According to r2SCAN meta-GGA, In4BAs2PSb2 (Cm) (-2.4% biaxial strain in the (001) plane) has a largest In–ligand distance in the first coordination shell of 2.833 angstrom and a strain along the (001) plane normal of 1.873 %.